First-principles data

r²SCAN gives BaCa5 (space group P4/mmm) a shortest Ca–Ca bond length of 3.91 Å and a shortest Ba–Ba bond length of 4.02 Å.
r²SCAN gives AlNaSSe (space group Cc) an Al–S nearest-neighbor distance of 2.25 Å, an Al–Se nearest-neighbor distance of 2.39 Å and a Na–S nearest-neighbor distance of 2.78 Å.
r²SCAN+rVV10 gives CeNa4Np3Te8 (space group R-3m) a Np–Te nearest-neighbor distance of 3.17 Å, a Ce–Te nearest-neighbor distance of 3.18 Å and a Na–Te nearest-neighbor distance of 3.22 Å.
r²SCAN gives F6Fr2GaLi (space group P-3m1) a Ga–F nearest-neighbor distance of 1.90 Å, a Li–F nearest-neighbor distance of 2.03 Å and a Fr–F nearest-neighbor distance of 3.21 Å.
r²SCAN+U gives BaCsF6Mo (space group Imma) a Mo–F nearest-neighbor distance of 2.05 Å, a Ba–F nearest-neighbor distance of 2.53 Å and a Cs–F nearest-neighbor distance of 3.05 Å.
r²SCAN predicts that BaCaN4Ti2 (space group P4mm) has a Ti–N nearest-neighbor distance of 1.82 Å, a Ba–N nearest-neighbor distance of 2.64 Å and a Ca–N nearest-neighbor distance of 2.68 Å.
r²SCAN predicts that HgO2Pu2 (space group I4/mmm) has a Pu–O nearest-neighbor distance of 2.32 Å and a Hg–Pu nearest-neighbor distance of 3.43 Å.
r²SCAN+rVV10 gives C9H8N2O7S (space group P-1) a shortest C–C bond length of 1.37 Å and an O–S nearest-neighbor distance of 1.46 Å.
r²SCAN gives Y5Sc4In4 (space group I4/m) a Sc–In nearest-neighbor distance of 3.02 Å and an Y–In nearest-neighbor distance of 3.18 Å.
r²SCAN predicts that BiTi (space group P63/mmc) has a Ti–Bi nearest-neighbor distance of 2.89 Å.
r²SCAN gives AgCuS2 (space group Pmmm) a Cu–S nearest-neighbor distance of 2.25 Å and an Ag–S nearest-neighbor distance of 2.52 Å.
r²SCAN+rVV10 gives GaNaSSe (space group Cc) a Ga–S nearest-neighbor distance of 2.27 Å, a Ga–Se nearest-neighbor distance of 2.40 Å and a Na–S nearest-neighbor distance of 2.75 Å.
r²SCAN+rVV10 gives C8H12N12 (space group P21/c) a C–H nearest-neighbor distance of 1.09 Å, a shortest N–N bond length of 1.26 Å and a C–N nearest-neighbor distance of 1.29 Å.
r²SCAN+rVV10 predicts that Cs2Ni2PtSe4 (space group Fmmm) has a Ni–Se nearest-neighbor distance of 2.33 Å, a Pt–Se nearest-neighbor distance of 2.47 Å and a Cs–Se nearest-neighbor distance of 3.67 Å.
r²SCAN+rVV10 predicts that Na4Sc3VTe8 (space group R-3m) has a V–Te nearest-neighbor distance of 2.85 Å, a Sc–Te nearest-neighbor distance of 2.92 Å and a Na–Te nearest-neighbor distance of 3.16 Å.
r²SCAN gives Ca5Ir (space group Pnma) a Ca–Ir nearest-neighbor distance of 2.83 Å.
r²SCAN+rVV10 gives C10H18N2O2 (space group P-1) a H–O nearest-neighbor distance of 0.99 Å, a C–H nearest-neighbor distance of 1.09 Å, a C–N nearest-neighbor distance of 1.28 Å and a shortest C–C bond length of 1.49 Å.
r²SCAN gives AlTi (space group Cmcm) a shortest Al–Al bond length of 2.57 Å and a Ti–Al nearest-neighbor distance of 2.72 Å.
r²SCAN gives Ba3Cl2N3Ta (space group P63cm) a Ta–N nearest-neighbor distance of 1.91 Å, a Ba–N nearest-neighbor distance of 2.65 Å, a shortest Cl–Cl bond length of 3.20 Å and a Ba–Cl nearest-neighbor distance of 3.21 Å.
r²SCAN+U+rVV10 gives F2I2Mn (space group Cmmm) a Mn–F nearest-neighbor distance of 1.77 Å and a Mn–I nearest-neighbor distance of 2.91 Å.
r²SCAN+U predicts that Ce3O8Pu (space group R-3m) has a Pu–O nearest-neighbor distance of 2.34 Å and a Ce–O nearest-neighbor distance of 2.35 Å.
r²SCAN+rVV10 gives FIrS (space group P3m1) an Ir–S nearest-neighbor distance of 2.24 Å and an Ir–F nearest-neighbor distance of 2.27 Å.
r²SCAN predicts that Sr2NiPdP2 (space group P-6m2) has a Ni–P nearest-neighbor distance of 2.33 Å, a Pd–P nearest-neighbor distance of 2.33 Å and a Sr–Ni nearest-neighbor distance of 3.20 Å.
r²SCAN+rVV10 gives RbGaBr3 (space group P21/c) a Ga–Br nearest-neighbor distance of 2.38 Å, a shortest Ga–Ga bond length of 2.38 Å and a Rb–Br nearest-neighbor distance of 3.42 Å.
r²SCAN predicts that CaGe6Mn6 (space group Immm) has a shortest Ge–Ge bond length of 2.48 Å, a Mn–Ge nearest-neighbor distance of 2.53 Å and a Ca–Ge nearest-neighbor distance of 2.82 Å.
r²SCAN predicts that V4CrRu (space group Cmmm) has a V–Cr nearest-neighbor distance of 2.54 Å and a V–Ru nearest-neighbor distance of 2.54 Å.
r²SCAN predicts that Li2HfAsP (space group P3m1) has a Li–P nearest-neighbor distance of 2.45 Å, a Li–As nearest-neighbor distance of 2.48 Å and a Hf–P nearest-neighbor distance of 2.67 Å.
r²SCAN predicts that Cr4MoV5 (space group P4/mmm) has a V–Cr nearest-neighbor distance of 2.55 Å and a V–Mo nearest-neighbor distance of 2.62 Å.
r²SCAN+rVV10 predicts that Cl6NY4 (space group Pbam) has an Y–N nearest-neighbor distance of 2.39 Å and an Y–Cl nearest-neighbor distance of 2.71 Å.
r²SCAN predicts that FOSc (space group Fddd) has a Sc–F nearest-neighbor distance of 2.07 Å and a Sc–O nearest-neighbor distance of 2.09 Å.
r²SCAN predicts that AuSr4Zn (space group P4/mmm) has a Sr–Au nearest-neighbor distance of 3.31 Å and a Sr–Zn nearest-neighbor distance of 3.35 Å.
r²SCAN predicts that Ca5PuS6 (space group C2/m) has a Ca–S nearest-neighbor distance of 2.84 Å and a Pu–S nearest-neighbor distance of 2.86 Å.